{"formula": "Ba2Pd3P", "sg": "Pmm2", "xc": "DFT (PBEsol)", "volume of the conventional unit cell (6 atoms) [Å³]": 146.0, "volume per atom [Å³]": 24.34}